formula, symmetry, system, theory, result
L12 ZrPt3, -, "+1.5% biaxial strain in the (001) plane, other dimensions held", DFT-r2SCAN, lowest ω_opt(Γ) (< 0 if imaginary) 99.84 cm-1
Hf1 Mo1 S2 Te2, "P-6m2, #187", -, vdW-DF2, lowest ω_opt(Γ) (< 0 if imaginary) 16.88 cm-1
S5 Te1 Zr3, "P3m1, #156", +1.5% uniaxial strain along [11-20], rVV10, lowest ω_opt(Γ) (< 0 if imaginary) 21.52 cm-1
Ag2 Ge1 Hg1 S2 Se1 Te1, "P1, #1", on the lattice of Ag2HgSnS2TeSe, DFT-r2SCAN, lowest ω_opt(Γ) (< 0 if imaginary) 22.23 cm-1
Ga4AlBN6, P3m1, -, DFT-PBEsol, lowest ω_opt(Γ) (< 0 if imaginary) 76.10 cm-1; mean electronic dielectric constant ε_∞ 5.515; directionally averaged long-wavelength refractive index 2.349; n_e − n_o -0.018
Au2 Ca1 In2, "I4/mmm, #139", -, DFT-PBEsol, lowest ω_opt(Γ) (< 0 if imaginary) 43.02 cm-1
Co1 Si1, "Pnma, #62", -, SevenNet-0 (machine-learned potential), lowest ω_opt(Γ) (< 0 if imaginary) 119.0 cm-1
ordered Si0.125Ge0.875, "P-4m2, #115", -2% uniaxial strain along [110], Tersoff (force field), lowest ω_opt(Γ) (< 0 if imaginary) 99.85 cm-1
B5 In2 N6 P1, "R3m, #160", -, DFT-PBEsol, lowest ω_opt(Γ) (< 0 if imaginary) 55.67 cm-1
Hf3Rh6Zn2Ga, Immm, at 10 GPa, DFT-r2SCAN, lowest ω_opt(Γ) (< 0 if imaginary) 91.23 cm-1
Ag2 Ba1 Si2, "I4/mmm, #139", -, SevenNet-l3i5 (machine-learned potential), lowest ω_opt(Γ) (< 0 if imaginary) 52.44 cm-1
Cl4 S1 Sc4 Se3, "Fmm2, #42", +2% biaxial strain in the (001) plane, r²SCAN+D3(BJ), lowest ω_opt(Γ) (< 0 if imaginary) 83.55 cm-1
Sc2Se3, R-3, -, PET-OMAD-S (machine-learned potential), "lowest ω_opt(Γ) (< 0 if imaginary) 93.78 cm-1; direction-averaged lattice contribution to the thermal conductivity at 300 K 3.292 W/m·K; lattice thermal conductivity κ_⊥ (normal to c) at 300 K 3.614 W/m·K; lattice thermal conductivity parallel to c (300 K) 2.648 W/m·K; κ_l,avg (300 K, no isotope scattering) 3.328 W/m·K"
ordered Sc0.5In0.5WN3, "Pm, #6", -2% biaxial strain in the (100) plane, DFT-r2SCAN, lowest ω_opt(Γ) (< 0 if imaginary) 59.02 cm-1
Sn3Si5, I-42m, -, DFT (LDA), lowest ω_opt(Γ) (< 0 if imaginary) 74.62 cm-1
Cd1 Pb3 S5 Sn1, "R3m, #160", "+1% uniaxial strain along [0001], other dimensions held", DFT-r2SCAN, lowest ω_opt(Γ) (< 0 if imaginary) 19.60 cm-1